DFT results

| formula | symmetry | system | theory | calculated widest gap near the Fermi level [eV] | calculated gap between filled and empty levels [eV] |
|---|---|---|---|---|---|
| ScBi2InO6 | R3 | Cd substituting for Sc, 25% Cd | GW (G₀W₀@r2SCAN) | 2.500 | 1.296 |